{"formula": "NiRu4P3", "sg": "P63mc", "case": "99Ru Mössbauer spectrum", "xc": "r2SCAN", "average isomer shift relative to Ru metal [mm/s]": -0.48}
{"formula": "a-Hf–Ta–O (19.4 at.% Hf, 11.9 at.% Ta and 68.7 at.% O)", "xc": "r2SCAN+rVV10", "remark": "a learned potential made the glass", "ρ [g cm⁻³]": 8.87}
{"formula": "Sr2SnS3", "sg": "C2/c", "case": "(001) surface, 11.9 Å film", "xc": "HSE06", "computed smallest direct gap [eV]": 2.494}
{"formula": "PdC10N2H8I2Cl2", "sg": "#2", "xc": "HSE06", "computed lowest direct bandgap [eV]": 3.64, "computed band gap in the presence of spin-orbit coupling [eV]": 3.62, "computed E_g^dir (with SOC) [eV]": 3.62}
{"formula": "Mn2RhSi", "sg": "#216", "xc": "r2SCAN", "wavelength of the reflectance dip [nm]": 690, "reflectance at the dip [%]": 48}
{"formula": "O12OsRb2U3", "sg": "#12", "xc": "r2SCAN", "shortest Os–O bond length [Å]": 1.93, "shortest U–O bond length [Å]": 2.06, "shortest Rb–O bond length [Å]": 3.13}
{"formula": "BaSrZn2O2Se2", "sg": "P3m1", "case": "O vacancy, site 1c at 2/3 1/3 0.45", "xc": "HSE06", "remark": "further charges may be stable", "(+2/+1) CTL above the VBM [eV]": 1.52, "(+2/+1) CTL below the CBM [eV]": 1.62, "(+1/0) CTL above the VBM [eV]": 1.82, "(+1/0) CTL below the CBM [eV]": 1.31}
{"formula": "K4Fe(P3O9)2·4H2O", "sg": "#2", "xc": "r2SCAN+U", "ΔH_f [eV per atom]": -2.1}